ScAgSi (P-62m, no. 189) / GGA-PBEsol / unit cell volume (9 atoms): 154.4 Å³